We ran PET-OMAD-S (machine-learned potential) on SrAl$_2$C$_2$ in P-3m1, trigonal and found that its lowest q = 0 optical phonon frequency ν$_{opt}$ (minus sign if imaginary) is 142.3 cm-1, its direction-averaged CLTE at 300 K is 7.232 ppm/K, its CTE perpendicular to c at 300 K is 5.286 ppm/K, its linear thermal expansion coefficient parallel to the c axis at 300 K is 11.12 ppm/K, its average Grüneisen parameter at 300 K is 1.101 and its heat capacity at constant pressure (300 K) is 95.75 J/(mol K).